Ti₂Sn(PO₄)₃ (space group R3̄c) by r2SCAN+U => B0 134 GPa
In₄AlGaP₂As₄ (space group Cm) by HSE06 => lowest zone-center optical phonon frequency (negative if imaginary) 48.37 cm⁻¹
LaYAu2 (space group P4/mmm) by r2SCAN => Fermi-level density of states g(EF) in the presence of SOC 0.60 per eV per atom
AgGaP₂Se₆ (space group P3̄1c), O-for-Se substitution by r2SCAN+rVV10 with HSE06 band edges => transition level ε(0/+1) measured from the VBM 0.11 eV, transition level ε(0/+1) measured down from the CBM 1.25 eV